Formula, Symmetry, Case, Functional, Electronic heat capacity coefficient γ [mJ/(mol K²)]
Nb2GaC MAX phase, P63/mmc, -, PBEsol+DMFT, 4.528
MgSc2Ni, P4/mmm, -, PBEsol+DMFT, 8.220
LaRhSi (001), "P213, #198", film thickness 9.5 Å, PBEsol+DMFT, 4.566
NbS, "P-6m2, #187", -, PBEsol+DMFT, 3.652
V4Au2CN, "P-3m1, #164", -, PBEsol+DMFT, 13.400
ZrTaVMoS8, "Pmm2, #25", -, PBEsol+DMFT, 41.14
NiCu, -, "(001)-oriented slab, approximately 12 Å thick", PBEsol+DMFT, 32.00
MoCu2B4, "Immm, #71", -, PBEsol+DMFT, 12.285